DFT results

Formula  Space group  System  Theory  Remark  Result
LuCo₅Pd₄ intermetallic  I4/mmm  -  r2SCAN meta-GGA  the magnetic order is undecided  largest atomic magnetic moment 2.13 Bohr magnetons; saturation magnetisation μ_0M_s 0.87 T; magnitude of the spin polarization at the Fermi level 69 %; magnetic energy difference ΔE = E_other − E_FM (lowest-energy other order) 0.0 meV per magnetic atom
Lu2Ni2Ge  Immm  -  r2SCAN meta-GGA  -  net magnetization 0.00 μB/atom
K₂CuVS₄ (potassium copper vanadium sulfide)  Fddd  temperature: 300  Boltzmann equation in PET-MAD, on a structure that the potential relaxed and DFT didn't  -  coherence fraction κ_C/κ_L at 300 K (MLIP, BTE) 31 %; τ_4ph⁻¹/τ_tot⁻¹ for heat-carrying phonons at T = 300 K (machine-learned potential, Boltzmann equation) 22 %; MLIP-BTE mean free path Λ_50 at 50% thermal conductivity accumulation at 300 K 2.2 nm
KSrNi4As4  Cmmm  -  r²SCAN+rVV10, from the Fermi surface  -  average Drude plasma frequency 4.11 eV
ReCoAl₂ intermetallic  Fm3̄m  -  r2SCAN meta-GGA  -  ρ_calc 9.62 g/cm^3; formation energy with respect to competing phases 270 meV/atom; cohesive energy 5.04 eV/atom; density of states at the Fermi level 0.80 per eV per atom
MoGaGe (molybdenum gallium germanide)  I4mm  -  isotropic Eliashberg theory in PBEsol  -  superconducting transition temperature from isotropic Eliashberg theory 1.2 K
Al₃InP₄ (aluminum indium phosphide)  P4̄3m  -  DFT (PBE)  -  ΔH_f -0.55 eV/atom
LiCuBe2  Fm-3m  -  DFT (PBEsol)  -  ΔH_f 0.02 eV/atom